formula & space group & theory & result \\
\hline
La$_{2}$SbS & R$\bar{3}$m & r2SCAN+rVV10 & states at the Fermi level per eV per atom of its element (La 5d) 0.64; states at the Fermi level per eV per atom of its element (La 4f) 0.12; states at the Fermi level per eV per atom of its element (Sb 5s) 0.002; states at the Fermi level per eV per atom of its element (Sb 5p) 0.12; states at the Fermi level per eV per atom of its element (S 3p) 0.051 \\
scandium trialuminide (ScAl$_{3}$) & R$\bar{3}$m & DFT-r2SCAN & states at the Fermi level per eV per atom of its element (Sc 3d) 0.48; states at the Fermi level per eV per atom of its element (Al 3p) 0.17 \\
Hf$_{2}$Ti$_{4}$Ga$_{3}$C$_{3}$ & C2/c & DFT-r2SCAN & states at the Fermi level per eV per atom of its element (Hf 5d) 0.56; states at the Fermi level per eV per atom of its element (Ti 3d) 0.60; states at the Fermi level per eV per atom of its element (Ga 4s) 0.032; states at the Fermi level per eV per atom of its element (Ga 4p) 0.18; states at the Fermi level per eV per atom of its element (C 2p) 0.048 \\
LaYBi$_{2}$ & R$\bar{3}$m & r2SCAN+rVV10 & states at the Fermi level per eV per atom of its element (La 5d) 0.13; states at the Fermi level per eV per atom of its element (La 4f) 0.030; states at the Fermi level per eV per atom of its element (Y 4d) 0.10; states at the Fermi level per eV per atom of its element (Bi 6s) 0.00; states at the Fermi level per eV per atom of its element (Bi 6p) 0.077 \\
KMnP$_{2}$Se$_{7}$ & P1 & r2SCAN+rVV10 & states at the Fermi level per eV per atom of its element (Mn 3d) 0.24; states at the Fermi level per eV per atom of its element (P 3p) 0.009; states at the Fermi level per eV per atom of its element (Se 4p) 0.10 \\
Ag$_{3}$Au$_{3}$Zn$_{2}$ & Cmcm & DFT-r2SCAN & states at the Fermi level per eV per atom of its element (Ag 4d) 0.049; states at the Fermi level per eV per atom of its element (Au 5d) 0.067; states at the Fermi level per eV per atom of its element (Zn 3d) 0.005 \\
SrAg$_{2}$ZnIn & Imm2 & DFT-r2SCAN & states at the Fermi level per eV per atom of its element (Sr 4d) 0.49; states at the Fermi level per eV per atom of its element (Ag 4d) 0.045; states at the Fermi level per eV per atom of its element (Zn 3d) 0.008; states at the Fermi level per eV per atom of its element (In 5s) 0.060; states at the Fermi level per eV per atom of its element (In 5p) 0.80 \\
YScPdZn & F$\bar{4}$3m & DFT-r2SCAN & states at the Fermi level per eV per atom of its element (Y 4d) 0.63; states at the Fermi level per eV per atom of its element (Sc 3d) 0.69; states at the Fermi level per eV per atom of its element (Pd 4d) 0.18; states at the Fermi level per eV per atom of its element (Zn 3d) 0.009 \\
SrAuAs$_{2}$ & Cmcm & DFT-r2SCAN & states at the Fermi level per eV per atom of its element (Sr 4d) 0.17; states at the Fermi level per eV per atom of its element (Au 5d) 0.18; states at the Fermi level per eV per atom of its element (As 4s) 0.037; states at the Fermi level per eV per atom of its element (As 4p) 0.53 \\
AuSbTe$_{2}$ & R$\bar{3}$m & r2SCAN+rVV10 & states at the Fermi level per eV per atom of its element (Au 5d) 0.11; states at the Fermi level per eV per atom of its element (Sb 5s) 0.083; states at the Fermi level per eV per atom of its element (Sb 5p) 0.29; states at the Fermi level per eV per atom of its element (Te 5s) 0.019; states at the Fermi level per eV per atom of its element (Te 5p) 0.30 \\
La$_{4}$Pt$_{2}$O & I4/mmm & DFT-r2SCAN & states at the Fermi level per eV per atom of its element (La 5d) 0.85; states at the Fermi level per eV per atom of its element (La 4f) 0.067; states at the Fermi level per eV per atom of its element (Pt 5d) 0.16; states at the Fermi level per eV per atom of its element (O 2p) 0.014 \\
Cu$_{2}$Al$_{3}$ & P$\bar{3}$m1 & DFT-r2SCAN & states at the Fermi level per eV per atom of its element (Cu 3d) 0.050; states at the Fermi level per eV per atom of its element (Al 3p) 0.20 \\
VAu$_{2}$ & Immm & DFT-r2SCAN & states at the Fermi level per eV per atom of its element (V 3d) 0.94; states at the Fermi level per eV per atom of its element (Au 5d) 0.082 \\
Sc$_{4}$Au$_{3}$Al & R$\bar{3}$m & DFT-r2SCAN & states at the Fermi level per eV per atom of its element (Sc 3d) 0.75; states at the Fermi level per eV per atom of its element (Au 5d) 0.083; states at the Fermi level per eV per atom of its element (Al 3p) 0.26 \\
TaCoNi$_{14}$ & Amm2 & DFT-r2SCAN & states at the Fermi level per eV per atom of its element (Ta 5d) 0.48; states at the Fermi level per eV per atom of its element (Co 3d) 0.99; states at the Fermi level per eV per atom of its element (Ni 3d) 1.12 \\
Ca$_{2}$Au$_{2}$In$_{3}$Al & Cm & DFT-r2SCAN & states at the Fermi level per eV per atom of its element (Ca 3d) 0.31; states at the Fermi level per eV per atom of its element (Au 5d) 0.047; states at the Fermi level per eV per atom of its element (In 5s) 0.039; states at the Fermi level per eV per atom of its element (In 5p) 0.29; states at the Fermi level per eV per atom of its element (Al 3p) 0.25 \\
ZnMn$_{4}$N$_{3}$ & P6$_{3}$/mmc & DFT-r2SCAN & states at the Fermi level per eV per atom of its element (Zn 3d) 0.009; states at the Fermi level per eV per atom of its element (Mn 3d) 0.38; states at the Fermi level per eV per atom of its element (N 2p) 0.17 \\
PtCuZn$_{2}$ & P4/mmm & DFT-r2SCAN & states at the Fermi level per eV per atom of its element (Pt 5d) 0.27; states at the Fermi level per eV per atom of its element (Cu 3d) 0.13; states at the Fermi level per eV per atom of its element (Zn 3d) 0.009 \\
ZrTi3Ni12 & P4/mmm & DFT-r2SCAN & states at the Fermi level per eV per atom of its element (Zr 4d) 0.12; states at the Fermi level per eV per atom of its element (Ti 3d) 0.38; states at the Fermi level per eV per atom of its element (Ni 3d) 0.077 \\
NbNiB$_{2}$ & Pnma & DFT-r2SCAN & states at the Fermi level per eV per atom of its element (Nb 4d) 0.34; states at the Fermi level per eV per atom of its element (Ni 3d) 0.40; states at the Fermi level per eV per atom of its element (B 2p) 0.088 \\
AuCd-type MoIr & - & DFT-r2SCAN & states at the Fermi level per eV per atom of its element (Mo 4d) 0.71; states at the Fermi level per eV per atom of its element (Ir 5d) 0.42 \\
Sr$_{2}$AuZn$_{3}$ & Fmmm & DFT-r2SCAN & states at the Fermi level per eV per atom of its element (Sr 4d) 0.77; states at the Fermi level per eV per atom of its element (Au 5d) 0.047; states at the Fermi level per eV per atom of its element (Zn 3d) 0.006 \\
FeB2 & Pmmn & DFT-r2SCAN & states at the Fermi level per eV per atom of its element (Fe 3d) 0.38; states at the Fermi level per eV per atom of its element (B 2p) 0.069 \\
AcCuGa$_{6}$ & P4/mmm & DFT-r2SCAN & states at the Fermi level per eV per atom of its element (Ac 6d) 0.21; states at the Fermi level per eV per atom of its element (Ac 5f) 0.11; states at the Fermi level per eV per atom of its element (Cu 3d) 0.039; states at the Fermi level per eV per atom of its element (Ga 4s) 0.044; states at the Fermi level per eV per atom of its element (Ga 4p) 0.15 \\